{"formula": "Rb₂KPu₃O₁₂", "sg": "R3̄m, no. 166", "xc": "r²SCAN+U", "magnitude of CQ(K) [MHz]": 0.308, "maximum potassium nuclear quadrupole resonance (NQR) frequency [MHz]": 0.154}
{"formula": "BiGaZrO5", "sg": "C2/c", "xc": "DFT-r2SCAN", "magnitude of CQ(Ga) [MHz]": 13.3, "maximum gallium nuclear quadrupole resonance (NQR) frequency [MHz]": 6.73, "principal component of the electric field gradient at the zirconium site [×10²¹ V/m²]": 10.3, "ηQ(Zr)": 0.44, "magnitude of CQ(Zr) [MHz]": 44.0, "maximum zirconium nuclear quadrupole resonance (NQR) frequency [MHz]": 12.7}
{"formula": "Sr₂ZnPtO₆", "sg": "I4/m, no. 87", "xc": "DFT-r2SCAN", "magnitude of CQ(Zn) [MHz]": 6.40, "maximum zinc nuclear quadrupole resonance (NQR) frequency [MHz]": 1.92}
{"formula": "Ca2ZnIn", "sg": "P4/mmm", "xc": "DFT-r2SCAN", "magnitude of CQ(Zn) [MHz]": 5.90, "maximum zinc nuclear quadrupole resonance (NQR) frequency [MHz]": 1.77, "principal component of the electric field gradient at the indium site [×10²¹ V/m²]": -9.81, "ηQ(In)": 0.00, "magnitude of CQ(In) [MHz]": 183, "maximum indium nuclear quadrupole resonance (NQR) frequency [MHz]": 30.5}
{"formula": "stibioclaudetite (SbAsO₃)", "sg": "P2₁/c, no. 14", "xc": "r²SCAN+rVV10", "magnitude of CQ(As) [MHz]": 208, "maximum arsenic nuclear quadrupole resonance (NQR) frequency [MHz]": 104}
{"formula": "CaAu₂Al", "sg": "Pnma, no. 62", "xc": "DFT-r2SCAN", "magnitude of CQ(Al) [MHz]": 7.50, "maximum aluminum nuclear quadrupole resonance (NQR) frequency [MHz]": 2.25}
{"formula": "Au6GeBi2", "sg": "P-3m1", "xc": "DFT-r2SCAN", "magnitude of CQ(Bi) [MHz]": 59.6, "maximum bismuth nuclear quadrupole resonance (NQR) frequency [MHz]": 9.93}
{"formula": "Sr₃CaMn₃TiO₁₂", "sg": "Pma2, no. 28", "xc": "r²SCAN+U", "magnitude of CQ(Ti) [MHz]": 20.8, "maximum titanium nuclear quadrupole resonance (NQR) frequency [MHz]": 4.46}